Simulation summary

monoclinic Pb$_2$Ge$_7$Si (No. 8) | MACE-MPA-0 (machine-learned potential) | unit cell volume: 522.3 Å³ | number of formula units Z: 2
Na3Sr3Sb2Bi (P-62m) | r2SCAN | unit cell volume: 291.9 Å³ | number of formula units Z: 1
Ag2GeTe3 (Cc) | HSE06 | cell volume V: 757.0 Å³ | number of atoms in the cell: 24
monoclinic Cs$_2$SrZn$_2$S$_4$ (No. 12) | SevenNet-l3i5 (machine-learned potential) | unit cell volume: 529.5 Å³ | number of formula units Z: 2 | volume per atom: 29.42 Å³
LuVO$_3$ perovskite | r2SCANh | unit cell volume (Z = 4): 217.4 Å³
Sc6MgZnO2 (Fm-3m) | r2SCAN | volume of the conventional unit cell (40 atoms): 687.4 Å³
tetragonal Ru$_4$IrCoSi$_2$ (No. 115) | LDA (remark: doubtful) | conventional cell volume (8 atoms): 102.4 Å³ | volume per atom: 12.80 Å³
monoclinic V$_2$Pt$_5$NiSi$_8$ (No. 6) | PBEsol | unit-cell volume: 227.3 Å³ | number of formula units Z: 1
Zr3TaCr8 (R3m) | PBEsol | unit cell volume (hexagonal axes): 514.8 Å³ | number of formula units Z: 3
monoclinic Al$_3$Ga$_3$As$_4$P$_2$ (No. 8) | PBEsol | volume of the conventional unit cell (24 atoms): 526.2 Å³ | volume per atom: 21.93 Å³
hexagonal Sc$_6$NiPt$_3$Cu$_6$ (No. 174) | PBEsol | unit-cell volume: 261.8 Å³ | number of atoms in the cell: 16
monoclinic ScAl$_4$Bi$_4$ (No. 6) | r2SCAN+rVV10 | volume of the unit cell: 1793 Å³ | number of formula units Z: 8
rhombohedral ordered Ga$_{0.4}$Al$_{0.6}$Sb$_{0.8}$As$_{0.2}$ (No. 160) | PBE | conventional cell volume (hexagonal axes, 30 atoms): 862.9 Å³
tetragonal Hf$_5$Te$_4$ (No. 87) | MACE-MPA-0 (machine-learned potential) | unit cell volume (Z = 2): 443.6 Å³ | volume per atom: 24.65 Å³
monoclinic HgTe$_6$ (No. 5) | r2SCAN+rVV10 | volume of the unit cell: 466.9 Å³ | number of formula units Z: 2
CsBi6NiGe4Te18 (P-3m1) | r2SCAN+rVV10 | unit cell volume (30 atoms): 1264 Å³ | volume per atom: 42.12 Å³
rhombohedral ZnAlSbSe (No. 160) | Hartree-Fock | unit cell volume (hexagonal axes): 334.2 Å³ | number of formula units Z: 3
tetragonal Sr$_2$GaTaO$_6$ (No. 87) | r2SCANh | conventional cell volume: 243.4 Å³ | number of formula units Z: 2
orthorhombic KNaCuAs (No. 40) | r2SCAN+D3(BJ) | unit cell volume (Z = 4): 379.1 Å³ | volume per atom: 23.69 Å³
tetragonal BaZnIn$_3$ (No. 107) | r2SCAN | unit cell volume (10 atoms): 274.2 Å³
Ca2AgAuCu2Si4 (C222) | HSE06 | volume of the conventional unit cell: 354.8 Å³ | number of atoms in the cell: 20
MgAg2GeTe4 (I-42m) | r2SCANh | unit cell volume (16 atoms): 510.0 Å³ | volume per atom: 31.87 Å³
rhombohedral ordered Ga$_{0.5}$Al$_{0.5}$N (No. 160) | SCAN | unit cell volume (hexagonal axes): 130.4 Å³ | number of atoms in the cell: 12 | volume per atom: 10.87 Å³
trigonal ScInN$_2$ (No. 164) | r2SCAN | volume of the unit cell: 144.8 Å³ | number of formula units Z: 3